Bi2MgSnO6 (space group R3, no. 146) by r2SCAN → max. phonon frequency 656 cm⁻¹, phonon band center 309 cm⁻¹, Debye temp. (from avg. phonon frequency) 593 K, widest phononic band gap 61 cm⁻¹, phonon zero-point energy EZP 57.4 meV atom⁻¹, specific heat capacity at constant volume cV (T = 298 K) 0.307 J g⁻¹ K⁻¹
LiZn2ScSe4 (space group I-42m, no. 121), at p = 1.5 GPa by PBEsol0 → theoretical band-gap energy 3.94 eV
AgCuAl2 (space group R3m, no. 160) by HSE06 → lowest optical phonon frequency at Γ (imaginary shown as negative) 64.97 cm⁻¹
ordered Cs0.5Rb0.5AgTe (space group P-3m1, no. 164) by SevenNet-0+D3(BJ) (machine-learned potential) → Voigt–Reuss–Hill shear modulus 10.80 GPa, VRH Young's modulus 27.68 GPa, second-order elastic constant C11 56.17 GPa, second-order elastic constant C12 33.11 GPa, second-order elastic constant C13 7.95 GPa, second-order elastic constant C33 19.43 GPa